We ran PET-MAD-S 1.6 (machine-learned potential) on Al6AsP5 in C222 and found that its unit-cell volume is 501.7 Å³, its number of atoms in the cell is 24 and its volume per atom is 20.90 Å³.
We ran LDA on Hg4SSe2Te in P4mm and found that its unit-cell volume is 182.7 Å³, its number of formula units Z is 1 and its volume per atom is 22.83 Å³.
We ran r2SCAN on CoGa6Mn in Cmmm and found that its unit-cell volume is 508.8 Å³, its number of formula units Z is 4 and its volume per atom is 15.90 Å³.
We ran r2SCAN+rVV10 on Al2HgPoTe3 in Cm and found that its unit-cell volume (14 atoms) is 459.8 Å³.